NiAu2In (space group P4/mmm) / vdW-DF2 (remark: doubtful: it relaxed to a cell whose proportions differ from the given one's by over 8%) / unit-cell volume (Z = 1): 80.27 Å³
Ba2IrO3 (space group Immm) / r2SCAN meta-GGA / cell volume: 209.4 Å³ / number of formula units Z: 2
H5NCl2 (space group Imm2) / HSE06+D3 / unit cell volume: 222.8 Å³ / number of atoms in the cell: 16 / volume per atom: 13.93 Å³
PtFe (space group R-3m) / EAM (force field) / unit cell volume (hexagonal axes, 6 atoms): 75.81 Å³ / volume per atom: 12.64 Å³
SnMo6S8 (space group R-3) / r2SCAN meta-GGA / unit cell volume (hexagonal axes): 850.1 Å³ / number of formula units Z: 3
BaSr2Ga2Ge2 (space group Immm) / r2SCAN meta-GGA / cell volume (Z = 2): 402.4 Å³
GaPO4 (space group C2221) / HSE06 hybrid DFT / unit cell volume (Z = 4): 356.6 Å³
ordered Hg0.125Zn0.875S0.5Se0.5 (space group P3m1) / PET-OMat-S (machine-learned potential) / unit cell volume (16 atoms): 362.7 Å³ / volume per atom: 22.67 Å³
AuAsSe4 (space group C2/c) / r2SCAN meta-GGA / unit-cell volume: 674.2 Å³ / number of atoms in the cell: 24
AuCrO2 (space group R-3m) / r2SCAN+U / unit cell volume (hexagonal axes, 12 atoms): 144.7 Å³
RbCuO (space group R-3c) / r2SCAN+U / unit cell volume (hexagonal axes): 4981 Å³ / number of formula units Z: 72 / volume per atom: 23.06 Å³
V5PdSb3 (space group P63/mcm) / r2SCAN meta-GGA / unit cell volume: 311.4 Å³ / number of atoms in the cell: 18
GdFeO4 (space group I41/amd) / r2SCAN+U / unit cell volume: 326.6 Å³ / number of formula units Z: 4
ZrRuRhGa (space group F-43m) / DFT-LDA / unit cell volume (Z = 4): 237.1 Å³
SnCuO2 (space group P4mm) / LDA+SOC / cell volume (4 atoms): 57.14 Å³
ZnC2N2S2 (space group C2/m) / rVV10 / unit cell volume: 242.1 Å³ / number of formula units Z: 2 / volume per atom: 17.29 Å³
K2GeTeO6 (space group Imma) / r2SCAN meta-GGA / unit cell volume (Z = 4): 532.0 Å³ / volume per atom: 13.30 Å³
zinc-blende InAs (space group F-43m) / r2SCAN+rVV10 / conventional cell volume (8 atoms): 225.0 Å³
USi3 (uranium trisilicide) (space group Pm-3m) / revPBE / unit cell volume: 65.88 Å³ / number of formula units Z: 1
In3Ga2Bi5 (space group P4/mmm) / r2SCAN meta-GGA / volume of the unit cell: 280.2 Å³ / number of atoms in the cell: 10
AgAl (space group P63/m) / OFR2 / cell volume (12 atoms): 210.6 Å³
ordered Sb2Se0.5S0.5 (space group P-1) / r2SCAN+rVV10 / volume of the conventional unit cell: 382.6 Å³ / number of atoms in the cell: 12
RhPd (space group P4/mmm) / DFT (PBEsol) / cell volume V (2 atoms): 28.04 Å³
HgZn3Se3Te (space group Pmm2) / DFT (PBEsol) / unit cell volume: 201.8 Å³ / number of formula units Z: 1
MgZnSb (space group Pnma) / DFT (PBE) / unit cell volume: 272.8 Å³ / number of formula units Z: 4
Hf2NbGe2 (space group P4/mbm) / DFT (PBEsol) / unit-cell volume: 176.4 Å³ / number of atoms in the cell: 10 / volume per atom: 17.64 Å³
La4NiMnTi2O12 (space group P-1) / r2SCAN+U / cell volume V (20 atoms): 249.8 Å³
Ti3TaMoAl (space group I4/mmm) / r2SCAN meta-GGA / conventional cell volume: 396.4 Å³ / number of formula units Z: 4
Pb2SnIF5 (space group Cm) / r2SCAN meta-GGA / cell volume V: 362.5 Å³ / number of formula units Z: 2 / volume per atom: 20.14 Å³
ScTi2As (space group Cmcm) / r2SCAN meta-GGA / cell volume: 289.9 Å³ / number of atoms in the cell: 16
P2S5 (phosphorus pentasulfide) (space group Fdd2) / SevenNet-l3i5+D3(BJ) (machine-learned potential) / unit cell volume: 1363 Å³ / number of atoms in the cell: 56 / volume per atom: 24.33 Å³
TiNbGe2Si2 (space group C2) / PET-MAD-S 1.6 (machine-learned potential) / cell volume V (12 atoms): 180.9 Å³